DFT results

| crystal | space group | functional | result |
|---|---|---|---|
| ordered Hf1.5Zr0.5Co | Pmc21 | r2SCAN | nearest neighbours (Hf–Co) 2.49 Å; nearest neighbours (Zr–Co) 2.49 Å |
| ZrRh2IrB | P4/mmm | r2SCAN | nearest neighbours (Ir–B) 2.06 Å; nearest neighbours (Rh–B) 2.06 Å; nearest neighbours (Zr–Rh) 2.91 Å |